Calculated properties

crystal	symmetry	functional	remark	result
Fr2AgGaF6	Fm-3m	r2SCAN	-	cell volume 705.3 Å³; number of formula units Z 4; volume per atom 17.63 Å³
YbPt	Pnma	r2SCAN	-	volume of the conventional unit cell (Z = 4) 173.8 Å³
Nb4W2RhCu	R-3m	PBEsol	-	conventional cell volume (hexagonal axes) 382.5 Å³; number of formula units Z 3
wolframite nickel(II) tungstate	-	PBEsol	not the ground state	conventional cell volume 124.7 Å³; number of formula units Z 2; volume per atom 10.39 Å³
ZrTiGe2Se2	P4mm	PBEsol	-	volume of the conventional unit cell (6 atoms) 105.8 Å³
SnSi2	Cm	GFN1-xTB (tight binding)	-	conventional cell volume (24 atoms) 594.2 Å³
TeP2	P63/mmc	SCAN	-	cell volume V (6 atoms) 152.4 Å³
Sn2SSe3	P3m1	PBE+D3(BJ)	-	unit-cell volume (6 atoms) 141.7 Å³
ThWB4	Cmmm	PET-OMat-S (machine-learned potential)	-	unit cell volume (24 atoms) 274.2 Å³; volume per atom 11.42 Å³
CaAg2TiS4	I-4	OFR2	-	volume of the unit cell 382.3 Å³; number of atoms in the cell 16
rock-salt hafnium mononitride	-	SCAN	-	volume of the unit cell (Z = 4) 90.94 Å³
palladium(II) sulfide (PdS)	P42/mmc	PBE	-	unit-cell volume 77.01 Å³; number of atoms in the cell 4; volume per atom 19.25 Å³
Ba2PtZrO6	Fm-3m	r2SCAN	-	volume of the unit cell (Z = 4) 553.6 Å³
TiNb2B	Cmcm	r2SCAN	-	unit cell volume (16 atoms) 230.7 Å³
In2GaAlS6	P-6m2	PBE	-	unit cell volume 214.7 Å³; number of formula units Z 1
CuHg2GaTe4	I-42m	r²SCAN+rVV10	-	cell volume V (Z = 2) 489.9 Å³
CsCu3S2	C2/m	PBEsol+D3(BJ)	-	unit cell volume 427.4 Å³; number of atoms in the cell 24
Mg2In2S3Te2	P-3m1	rev-vdW-DF2	-	volume of the unit cell (Z = 1) 236.4 Å³
Zn2SnPbAs2Sb2	Fmm2	r2SCAN	-	unit cell volume (Z = 4) 930.0 Å³; volume per atom 29.06 Å³
Y2ScInN4	I4/mmm	PBE	-	unit cell volume (16 atoms) 218.0 Å³
skutterudite RuSb3	-	r2SCAN	-	conventional cell volume (32 atoms) 811.5 Å³
NbCo6Al5	Cmmm	r2SCAN	doubtful	unit-cell volume 286.8 Å³; number of atoms in the cell 24
fcc calcium metal	-	RPBE	-	conventional cell volume 177.7 Å³; number of atoms in the cell 4
In2Te2S	Cm	MACE-MPA-0 (machine-learned potential)	-	volume of the unit cell 340.4 Å³; number of formula units Z 2; volume per atom 34.04 Å³
NbAg2	P6/mmm	PET-OMat-S (machine-learned potential)	-	cell volume (3 atoms) 52.59 Å³
NiCrO4	Cmcm	MACE-MPA-0 (machine-learned potential)	-	unit cell volume (24 atoms) 294.4 Å³
Hf2N2S	P63/mmc	SevenNet-l3i5 (machine-learned potential)	-	conventional cell volume 143.2 Å³; number of formula units Z 2
MgCuP	F-43m	MACE-MPA-0+D3(BJ) (machine-learned potential)	-	unit cell volume 184.8 Å³; number of atoms in the cell 12
Li2ScO6Cl	R-3	HSE06	-	volume of the unit cell (hexagonal axes, Z = 3) 268.9 Å³
Zn3CuS4	P-43m	PET-OMAD-S (machine-learned potential)	-	cell volume (Z = 1) 149.0 Å³
ScNi5	F-43m	r2SCAN	-	unit cell volume (24 atoms) 288.9 Å³; volume per atom 12.04 Å³
AuBe5-type ZrNi5	F-43m	revTPSS	-	unit cell volume (Z = 4) 288.5 Å³